Calculated properties

Ni3TlGeS2 [No. 166]
functional: r2SCAN+rVV10
cell volume (hexagonal axes, 21 atoms): 323.0 Å³
volume per atom: 15.38 Å³

krypton (Kr) [No. 194]
functional: HSE06+D3
remark: doubtful: two programs disagree under rVV10
unit cell volume: 115.1 Å³
number of atoms in the cell: 2